Computed values

With r²SCAN + spin-orbit coupling, we obtain for holes in BaY2Si3O10 (space group P21/m, #11) (remark: The holes are so heavy that they may hop rather than move in bands, which the calculation assumes) an absolute Seebeck coefficient S(T = 300 K) at doping level N = 1e+18 cm⁻³ of 721 μV K⁻¹, an absolute Seebeck coefficient S(T = 300 K) at doping level N = 1e+19 cm⁻³ of 523 μV K⁻¹, an absolute Seebeck coefficient S(T = 300 K) at doping level N = 1e+20 cm⁻³ of 325 μV K⁻¹ and an absolute Seebeck coefficient S(T = 300 K) at doping level N = 1e+21 cm⁻³ of 130 μV K⁻¹.
Calculations on holes in BaSr2Hf2O7 (space group I4/mmm, #139) with HSE06 + spin-orbit coupling yield an absolute Seebeck coefficient S(T = 300 K) at doping level N = 1e+18 cm⁻³ of 614 μV K⁻¹, an absolute Seebeck coefficient S(T = 300 K) at doping level N = 1e+19 cm⁻³ of 416 μV K⁻¹, an absolute Seebeck coefficient S(T = 300 K) at doping level N = 1e+20 cm⁻³ of 223 μV K⁻¹ and an absolute Seebeck coefficient S(T = 300 K) at doping level N = 1e+21 cm⁻³ of 93 μV K⁻¹.
With HSE06 + spin-orbit coupling, we obtain for holes in Zr2SeS3 (space group C2/m) an absolute Seebeck coefficient S(T = 300 K) at doping level N = 1e+18 cm⁻³ of 456 μV K⁻¹, an absolute Seebeck coefficient S(T = 300 K) at doping level N = 1e+19 cm⁻³ of 268 μV K⁻¹, an absolute Seebeck coefficient S(T = 300 K) at doping level N = 1e+20 cm⁻³ of 140 μV K⁻¹ and an absolute Seebeck coefficient S(T = 300 K) at doping level N = 1e+21 cm⁻³ of 42 μV K⁻¹.
Calculations on holes in SrNiO3 (space group P63mc, #186) with r²SCAN+U + spin-orbit coupling yield an absolute Seebeck coefficient S(T = 300 K) at doping level N = 1e+18 cm⁻³ of 578 μV K⁻¹, an absolute Seebeck coefficient S(T = 300 K) at doping level N = 1e+19 cm⁻³ of 380 μV K⁻¹, an absolute Seebeck coefficient S(T = 300 K) at doping level N = 1e+20 cm⁻³ of 192 μV K⁻¹ and an absolute Seebeck coefficient S(T = 300 K) at doping level N = 1e+21 cm⁻³ of 50 μV K⁻¹.
Calculations on n-type conduction in Y2Zr2O7 (space group Fd-3m, #227) with r²SCAN + spin-orbit coupling yield an absolute Seebeck coefficient S(T = 300 K) at doping level N = 1e+18 cm⁻³ of -460 μV K⁻¹, an absolute Seebeck coefficient S(T = 300 K) at doping level N = 1e+19 cm⁻³ of -266 μV K⁻¹, an absolute Seebeck coefficient S(T = 300 K) at doping level N = 1e+20 cm⁻³ of -102 μV K⁻¹ and an absolute Seebeck coefficient S(T = 300 K) at doping level N = 1e+21 cm⁻³ of -26 μV K⁻¹.
Calculations on holes in In6S7 (space group P21/m, #11) with HSE06 + spin-orbit coupling yield an absolute Seebeck coefficient S(T = 300 K) at doping level N = 1e+18 cm⁻³ of 399 μV K⁻¹, an absolute Seebeck coefficient S(T = 300 K) at doping level N = 1e+19 cm⁻³ of 209 μV K⁻¹ and an absolute Seebeck coefficient S(T = 300 K) at doping level N = 1e+20 cm⁻³ of 71 μV K⁻¹.
With HSE06 + spin-orbit coupling, we obtain for n-type conduction in Al2S3 (space group R-3c, #167) an absolute Seebeck coefficient S(T = 300 K) at doping level N = 1e+18 cm⁻³ of -455 μV K⁻¹, an absolute Seebeck coefficient S(T = 300 K) at doping level N = 1e+19 cm⁻³ of -261 μV K⁻¹, an absolute Seebeck coefficient S(T = 300 K) at doping level N = 1e+20 cm⁻³ of -97 μV K⁻¹ and an absolute Seebeck coefficient S(T = 300 K) at doping level N = 1e+21 cm⁻³ of -36 μV K⁻¹.
With HSE06 + spin-orbit coupling, we obtain for n-type conduction in BaAgBiSe3 (space group P21/m, #11) an absolute Seebeck coefficient S(T = 300 K) at doping level N = 1e+18 cm⁻³ of -436 μV K⁻¹, an absolute Seebeck coefficient S(T = 300 K) at doping level N = 1e+19 cm⁻³ of -243 μV K⁻¹, an absolute Seebeck coefficient S(T = 300 K) at doping level N = 1e+20 cm⁻³ of -77 μV K⁻¹ and an absolute Seebeck coefficient S(T = 300 K) at doping level N = 1e+21 cm⁻³ of -4 μV K⁻¹.
With HSE06 + spin-orbit coupling, we obtain for electrons in Mg2ZnO3 (space group P-3m1) an absolute Seebeck coefficient S(T = 300 K) at doping level N = 1e+18 cm⁻³ of -352 μV K⁻¹, an absolute Seebeck coefficient S(T = 300 K) at doping level N = 1e+19 cm⁻³ of -168 μV K⁻¹ and an absolute Seebeck coefficient S(T = 300 K) at doping level N = 1e+20 cm⁻³ of -47 μV K⁻¹.
Calculations on holes in Sr2Pt3O8 (space group C2/m, #12) with r²SCAN + spin-orbit coupling (remark: The undoped crystal's own electrons and holes change the coefficient by 10 μV/K or more up to 10¹⁸ per cm³ at 900 K, and the second set's often at heavier doping and lower temperature too. Those values hang on the gap, and on giving electrons and holes the same relaxation time. r2SCAN usually makes a gap too narrow. HSE06 gives these bands a gap of 2.90 eV) yield an absolute Seebeck coefficient S(T = 300 K) at doping level N = 1e+18 cm⁻³ of 686 μV K⁻¹, an absolute Seebeck coefficient S(T = 300 K) at doping level N = 1e+19 cm⁻³ of 488 μV K⁻¹, an absolute Seebeck coefficient S(T = 300 K) at doping level N = 1e+20 cm⁻³ of 290 μV K⁻¹ and an absolute Seebeck coefficient S(T = 300 K) at doping level N = 1e+21 cm⁻³ of 103 μV K⁻¹.
Calculations on holes in BiGaZrO5 (space group C2/c, #15) with HSE06 + spin-orbit coupling yield an absolute Seebeck coefficient S(T = 300 K) at doping level N = 1e+18 cm⁻³ of 504 μV K⁻¹, an absolute Seebeck coefficient S(T = 300 K) at doping level N = 1e+19 cm⁻³ of 308 μV K⁻¹, an absolute Seebeck coefficient S(T = 300 K) at doping level N = 1e+20 cm⁻³ of 134 μV K⁻¹ and an absolute Seebeck coefficient S(T = 300 K) at doping level N = 1e+21 cm⁻³ of 64 μV K⁻¹.
With r²SCAN + spin-orbit coupling, we obtain for electrons in Ag2AlBS4 (space group I-4) an absolute Seebeck coefficient S(T = 300 K) at doping level N = 1e+18 cm⁻³ of -322 μV K⁻¹, an absolute Seebeck coefficient S(T = 300 K) at doping level N = 1e+19 cm⁻³ of -145 μV K⁻¹ and an absolute Seebeck coefficient S(T = 300 K) at doping level N = 1e+20 cm⁻³ of -64 μV K⁻¹.